Computed values

We ran r2SCAN meta-GGA on Ni2 Si2 V1 (I4/mmm) and found that its lowest optical-branch frequency at the BZ center (negative for an imaginary mode) is 162.7 1/cm. We ran PET-OMat-S (machine-learned potential) on Co3 Pd1 V2 (C2) and found that its lowest optical-branch frequency at the BZ center (negative for an imaginary mode) is 60.05 1/cm. We ran PET-OMAD-S+D3(BJ) (machine-learned potential) on GePTe3 (R-3) (-1.5% biaxial strain in the (0001) plane) and found that its lowest optical-branch frequency at the BZ center (negative for an imaginary mode) is 29.01 1/cm. We ran MACE-MPA-0 (machine-learned potential) on Ba2 Hf1 O1 S3 (Immm) and found that its lowest optical-branch frequency at the BZ center (negative for an imaginary mode) is -65.34 1/cm. When Ag4 Al1 La5 (P4/mmm) is calculated with PET-OMAD-S (machine-learned potential), the lowest optical-branch frequency at the BZ center (negative for an imaginary mode) is 29.26 1/cm. We ran MACE-MPA-0 (machine-learned potential) on Li2 Na2 O4 Zr1 (C2/m) and found that its lowest optical-branch frequency at the BZ center (negative for an imaginary mode) is 121.3 1/cm. When As1 Ba2 Cl1 (R-3m) (fixed Ba2PCl cell) is calculated with DFT (PBEsol), the lowest optical-branch frequency at the BZ center (negative for an imaginary mode) is 77.35 1/cm. When TiMo3Si2C6 (P3m1) (-1.5% uniaxial strain along [0001]) is calculated with r2SCAN meta-GGA, the lowest optical-branch frequency at the BZ center (negative for an imaginary mode) is 51.23 1/cm. We ran MACE-MPA-0 (machine-learned potential) on Ir1 O6 Rh1 Sr1 (P312) and found that its lowest optical-branch frequency at the BZ center (negative for an imaginary mode) is 93.54 1/cm. When Al2 Cu3 Ir1 (Cmmm) is calculated with optB88-vdW, the lowest optical-branch frequency at the BZ center (negative for an imaginary mode) is 115.8 1/cm. When Cd1 Se3 Zn2 (P3m1) (4.5 GPa) is calculated with HISS, the lowest optical-branch frequency at the BZ center (negative for an imaginary mode) is 35.32 1/cm. We ran r2SCAN meta-GGA on CaAg4P2 (Cmmm) (+1.6% biaxial strain in the (001) plane) and found that its lowest optical-branch frequency at the BZ center (negative for an imaginary mode) is 63.25 1/cm. We ran DFT (PBEsol) on BaRu2S4O2 (C2) and found that its lowest optical-branch frequency at the BZ center (negative for an imaginary mode) is 65.85 1/cm. When As4 B1 N1 Sb4 (I-4) is calculated with r2SCAN meta-GGA, the lowest optical-branch frequency at the BZ center (negative for an imaginary mode) is 69.50 1/cm. When Hg3 S5 Se3 Zn5 (P3m1) (+2.4% biaxial strain in (0001), no Poisson relaxation) is calculated with r2SCAN meta-GGA, the lowest optical-branch frequency at the BZ center (negative for an imaginary mode) is 15.06 1/cm. We ran DFT (PBEsol) on CdZnSn2O6 (R3) (on the lattice of CoZnSn2O6) and found that its lowest optical-branch frequency at the BZ center (negative for an imaginary mode) is 120.0 1/cm. When Al4 Sc1 Ti1 (F-43m) is calculated with DFT (PBEsol), the lowest optical-branch frequency at the BZ center (negative for an imaginary mode) is 137.2 1/cm. We ran PET-OMat-S (machine-learned potential) on Cu1 Ru7 (Fm-3m) and found that its lowest optical-branch frequency at the BZ center (negative for an imaginary mode) is 44.96 1/cm. We ran r2SCAN meta-GGA on Au1 Cd1 Sn1 (F-43m) and found that its lowest optical-branch frequency at the BZ center (negative for an imaginary mode) is 108.6 1/cm, its dimensionless electron–phonon coupling λ_el-ph is 0.385 and its conduction-electron mean free path at 300 K is 15.29 nm. When Co6 Hf1 Sc4 Ta1 (I4/mmm) is calculated with DFT (PBEsol), the lowest optical-branch frequency at the BZ center (negative for an imaginary mode) is 81.70 1/cm. When As1 F6 O2 P1 (P-1) is calculated with rVV10, the lowest optical-branch frequency at the BZ center (negative for an imaginary mode) is 39.80 1/cm. We ran r2SCAN meta-GGA on Au2 Ba1 Ga2 (I4/mmm) (uniaxial strain ∥ [001]: +0.75%) and found that its lowest optical-branch frequency at the BZ center (negative for an imaginary mode) is 56.69 1/cm. We ran PET-OMat-S (machine-learned potential) on corundum-type V2O3 (R-3c) and found that its lowest optical-branch frequency at the BZ center (negative for an imaginary mode) is 212.0 1/cm. We ran r2SCAN meta-GGA on Hg6SSe4Te (P3m1) and found that its lowest optical-branch frequency at the BZ center (negative for an imaginary mode) is 14.34 1/cm. When Sn2Si7C (R3m) is calculated with DFT (PBEsol), the lowest optical-branch frequency at the BZ center (negative for an imaginary mode) is 46.64 1/cm. We ran DFT (PBEsol) on Ag1 Ba1 Zr1 (P4/nmm) and found that its lowest optical-branch frequency at the BZ center (negative for an imaginary mode) is 57.61 1/cm. We ran EAM (force field) on Ag1 Au1 Ti4 Zr6 (I4/mmm) and found that its lowest optical-branch frequency at the BZ center (negative for an imaginary mode) is 62.45 1/cm. We ran rVV10 on Al4 S3 Se3 (Cm) (under uniaxial strain of +1% in the [001] direction, other dimensions fixed) and found that its lowest optical-branch frequency at the BZ center (negative for an imaginary mode) is 50.56 1/cm. We ran PET-OMat-S+D3(BJ) (machine-learned potential) on Cd1 K2 Se4 Si1 (I-4) and found that its lowest optical-branch frequency at the BZ center (negative for an imaginary mode) is 33.21 1/cm. When BeMg3Se4 (I-42m) (on the lattice of BeMg3S4) is calculated with r2SCAN meta-GGA, the lowest optical-branch frequency at the BZ center (negative for an imaginary mode) is 63.94 1/cm, the mean electronic dielectric constant ε_∞ is 4.694, the zero-frequency electronic refractive index (directional average) is 2.167 and the Δn (n_e − n_o) is -0.004. We ran DFT (PBEsol) on Cd3Be3Se4Te2 (P3m1) and found that its lowest optical-branch frequency at the BZ center (negative for an imaginary mode) is 25.48 1/cm. When Ti2ZnN MAX phase (+2% isotropic strain within the (0001) plane) is calculated with PET-MAD-S 1.6 (machine-learned potential), the lowest optical-branch frequency at the BZ center (negative for an imaginary mode) is 83.08 1/cm.